Simulation summary

We ran GGA-PBE on ordered PbSi1.5Ge2.5 in R3m and found that its cell volume V (hexagonal axes, 30 atoms) is 783.7 Å³.
When potassium thiocyanate in Ima2 is calculated with r²SCAN, the cell volume V (Z = 4) is 351.4 Å³.
We ran GGA-PBEsol on Pd2AuCuSn4 in P312 and found that its volume of the conventional unit cell is 480.0 Å³, its number of atoms in the cell is 24 and its volume per atom is 20.00 Å³.
We ran r²SCAN on Ag2CuPS4 in I-42m and found that its cell volume is 318.8 Å³, its number of atoms in the cell is 16 and its volume per atom is 19.93 Å³.
When ordered Ta0.75Nb0.25N in P-6m2 is calculated with r²SCAN-L, the cell volume V (8 atoms) is 87.22 Å³.
We ran r²SCAN+rVV10 on Cs2AgBiF6 in Fm-3m and found that its volume of the conventional unit cell (Z = 4) is 800.8 Å³.
When Cu2VTe3 in P21/m is calculated with rev-vdW-DF2, the unit cell volume is 279.6 Å³ and the number of atoms in the cell is 12.
We ran r²SCAN on CuZnGaSe3 in I-42d and found that its volume of the unit cell (Z = 8) is 1061 Å³.